Simulation summary

| Compound | Space group | System | Method | Remark | Formation energy E_f [eV] |
|---|---|---|---|---|---|
| InGa₇As₂Sb₆ | P1, No. 1 | neutral point defect V_Sb (site 2 of 6), 32-atom cell, from the pure elements | PBEsol | doubtful | 2.70 |
| Y₅Pd₂Ag | Fmmm, No. 69 | neutral point defect V_Ag, 32-atom cell, from the pure elements | PET-OMAD-S (machine-learned potential) | - | 1.61 |
| Ni2Ge | P-62m | neutral Ge-on-Ni antisite (13-fold site), 27-atom cell, Ge-rich | r²SCAN | - | 1.10 |
| ScCu₄P₂ | P4₂/mnm, No. 136 | neutral point defect Cu_Sc, 28-atom cell, from the pure elements | GAM | doubtful: it includes the strain energy of another functional's geometry | 3.05 |
| La₆In₂O | Fm3̄m, No. 225 | neutral point defect V_In, 36-atom cell, from the pure elements | PBEsol | - | 3.13 |
| MgBeSe₂ | Cm, No. 8 | neutral point defect V_Se (next to 2 Be), 48-atom cell, from the pure elements | SG4 | - | 3.77 |
| Ta₂Mn | I4/mmm, No. 139 | neutral point defect V_Mn, 27-atom cell, Ta-rich | PET-MAD-S 1.6 (machine-learned potential) | - | 1.78 |
| Hf₃TiC₂N₂ | C2/m, No. 12 | neutral point defect V_C (next to 6 Hf), 48-atom cell, from the pure elements | PBEsol | - | 1.10 |
| Hf₃ZrIn₃ | P6₃/m, No. 176 | neutral point defect Bᵢ, 28-atom cell, from the pure elements | r2SCAN+SOC | doubtful: it includes the strain energy of another functional's geometry | -1.45 |
| SrScSi₄N₇ | P6₃mc, No. 186 | neutral point defect V_Sc, Sc-rich | r²SCAN | - | 12.58 |
| Y3Sc4InN8 | Cm | neutral Sc-on-Y antisite (site 1 of 3), 32-atom cell, from the pure elements | HSE06 | doubtful: it includes the strain energy of another functional's geometry | -0.48 |
| ScPdSn | P6̄2c, No. 190 | neutral point defect V_Pd (10-fold site), 36-atom cell, from the pure elements | r²SCAN | doubtful | 2.22 |
| Mg14CdZnO16 | P4/mmm | neutral Mg vacancy, site 4l at 0.26 0 0, Mg-rich | r²SCAN | - | 6.65 |
| Sr2Cu4Ga3Sn | P-4m2 | neutral Cu vacancy (site 3 of 3), 30-atom cell, from the pure elements | HSE06 | doubtful: it includes the strain energy of another functional's geometry | 0.64 |
| TlCuMnSe₂ | I4̄m2, No. 119 | neutral point defect Mn_Cu, 25-atom cell, from the pure elements | PET-OMat-S (machine-learned potential) | not the ground state | 0.59 |
| Ca2NbNi3As4 | P-4m2 | neutral As vacancy (site 3 of 3), 30-atom cell, from the pure elements | PBEsol | - | 3.91 |
| Bi₄Ge₃O₁₂ | I4̄3d, No. 220 | neutral point defect V_Ge, Ge-rich | r²SCAN | - | 8.64 |
| Pd5Ga3 | Pbam | neutral Ga vacancy, site 4h at 0.15 0.85 0.5, Ga-rich | r²SCAN | - | 1.46 |
| Sr₂YGaTe₅ | Cmc2₁, No. 36 | neutral point defect V_Te, site 4a at 0 0.5 0.92, Te-rich | r2SCAN+rVV10 | - | 1.86 |
| RhPt2B | Pmmn | neutral Rh vacancy, 32-atom cell, from the pure elements | rev-vdW-DF2 | doubtful: it includes the strain energy of another functional's geometry | 1.22 |
| Ca₄MgAu | F4̄3m, No. 216 | neutral point defect V_Au, Au-rich | r²SCAN | - | 2.10 |
| V₃W | Fm3̄m, No. 225 | neutral vanadium-on-W antisite, 32-atom cell, W-rich | PET-OMat-S (machine-learned potential) | - | 0.25 |
| La₂Pd₃AuP₄ | P4̄m2, No. 115 | neutral point defect P_Au, 40-atom cell, from the pure elements | vdW-DF2 | doubtful: it includes the strain energy of another functional's geometry | 1.13 |
| Li2FeF5 | C2/c | neutral F vacancy, site 8f at 0.08 0.32 0.45, F-rich | r2SCAN+U | - | 3.83 |
| TaW₇ | R3̄m, No. 166 | neutral point defect V_Ta, Ta-rich | r²SCAN | - | 4.38 |
| PdCuSn₄ | Fmmm, No. 69 | neutral point defect V_Pd, 24-atom cell, from the pure elements | r2SCAN+SOC | doubtful: it includes the strain energy of another functional's geometry | 1.24 |
| La₂Cu₂Al | C2/c, No. 15 | neutral point defect V_La, La-rich | r²SCAN | - | 1.86 |
| Zr₄C₂SbS | P6̄m2, No. 187 | neutral point defect V_Zr (site 2 of 2), 32-atom cell, from the pure elements | mBEEF | doubtful: it includes the strain energy of another functional's geometry | 4.01 |
| CsCuBr₃ | I4/mmm, No. 139 | neutral point defect V_Cu (4-fold site), 30-atom cell, from the pure elements | MACE-MPA-0+D3(BJ) (machine-learned potential) | - | 1.16 |
| Pb₃SnSe₂Te₂ | P4mm, No. 99 | neutral point defect V_Te (next to 6 Pb), 32-atom cell, from the pure elements | MACE-MPA-0 (machine-learned potential) | doubtful: it includes the strain energy of another functional's geometry | 1.41 |
| Sr₃Ag₂ | R3̄, No. 148 | neutral point defect V_Sr, Sr-rich | r²SCAN | - | 0.85 |
| ScHf6N8 | Fm-3m | neutral N vacancy, N-rich | r²SCAN | - | 3.84 |